Calculated properties

Q: What does PET-OMAD-S (machine-learned potential) give for CdHgZnTe3 [P3m1]?
A: The bulk modulus K is 43 GPa.

Task: estimate the r2SCAN+rVV10 result for monoclinic Nb2 Se3 [P2_1/m].
Answer: magnetic moment per atom 0.00 μ_B/atom

Task: estimate the DFT-r2SCAN result for trigonal Cu2 P2 Tl1 Y1 [P-3m1].
Answer: mean atomic volume 19.6 Å3/atom

Q: What does DFT-PBEsol give for tetragonal Hf2 N4 Nb1 Ti1 [I-4m2]?
A: The lowest Γ-point phonon frequency excluding acoustic modes (imaginary reported as negative) is 142.3 1/cm.

Q: What does DFT-PBE give for trigonal B2 N1 P1 [P3m1]?
A: The mean atomic volume is 8.9 Å3/atom.

Q: What does an optimally tuned hybrid give for elpasolite K2LiScF6 [Fm-3m]?
A: The computed band-gap energy is 12.91 eV.

Q: What does DFT-PBEsol give for an arsenic atom occupying a germanium lattice site (As_Ge) in hexagonal Ca1 Ga1 Ge1 [P6_3/mmc] (1 of 12 replaced)?
A: The energy of substitution is -0.06 eV.

Q: What does HSE06, of the electrons alone, at long wavelengths give for monoclinic F2 O1 Ti1 [Pm]?
A: The refractive index is 1.727 and the birefringence δ is 0.341.

Q: What does DFT (LDA) give for cubic Cu3 Sb1 [Fm-3m]?
A: The mean atomic volume is 14.0 Å3/atom.

Task: estimate the PBE+D4 result for a (010) film of As1 Cd1 (thickness ≈ 8 Å, Sb substituted for the outermost As).
Answer: computed smallest valence-to-conduction band gap at the same k-point 0.693 eV

Q: What does DFT-HSE06 give for tetragonal B4 Li2 O7 [I4_1cd]?
A: The computed smallest valence-to-conduction band separation at the same k-point is 7.56 eV, the calculated density is 2.33 g/cm3 and the E_compound − E_competing phases is 0 meV per atom.
Experiment gives B4 Li2 O7 (I41cd) an optical gap of 7.3 eV (absorption edge) and a density of 2.45 g/cm³ (single crystal).

Q: What does DFT-r2SCAN give for hexagonal K1 P1 Sn1 [P6_3mc]?
A: The effective mass of electrons is 0.34 m0.